P-type carriers in Ba2LaTaO6 [R-3] was studied in r2SCAN with spin–orbit coupling, where its thermoelectric power (TEP) at 300 K with doping of 1e+18 per cubic centimetre equals 780 μV K⁻¹, its thermoelectric power (TEP) at 300 K with doping of 1e+19 per cubic centimetre equals 582 μV K⁻¹, its thermoelectric power (TEP) at 300 K with doping of 1e+20 per cubic centimetre equals 384 μV K⁻¹ and its thermoelectric power (TEP) at 300 K with doping of 1e+21 per cubic centimetre equals 190 μV K⁻¹.
Within r2SCAN with spin–orbit coupling, mobile electrons in La2MgO4 [Cmce] is found to have a thermoelectric power (TEP) at 300 K with doping of 1e+18 per cubic centimetre of -507 μV K⁻¹, a thermoelectric power (TEP) at 300 K with doping of 1e+19 per cubic centimetre of -310 μV K⁻¹, a thermoelectric power (TEP) at 300 K with doping of 1e+20 per cubic centimetre of -131 μV K⁻¹ and a thermoelectric power (TEP) at 300 K with doping of 1e+21 per cubic centimetre of -30 μV K⁻¹.
Electrons in ilmenite-type LiAsO3 [R-3] was studied in HSE06 with spin–orbit coupling, where its thermoelectric power (TEP) at 300 K with doping of 1e+18 per cubic centimetre equals -414 μV K⁻¹, its thermoelectric power (TEP) at 300 K with doping of 1e+19 per cubic centimetre equals -223 μV K⁻¹ and its thermoelectric power (TEP) at 300 K with doping of 1e+20 per cubic centimetre equals -75 μV K⁻¹.
Within r2SCAN with spin–orbit coupling, holes in Zn3Sb4O6F6 [I-43m] is found to have a thermoelectric power (TEP) at 300 K with doping of 1e+18 per cubic centimetre of 728 μV K⁻¹, a thermoelectric power (TEP) at 300 K with doping of 1e+19 per cubic centimetre of 530 μV K⁻¹, a thermoelectric power (TEP) at 300 K with doping of 1e+20 per cubic centimetre of 331 μV K⁻¹ and a thermoelectric power (TEP) at 300 K with doping of 1e+21 per cubic centimetre of 135 μV K⁻¹.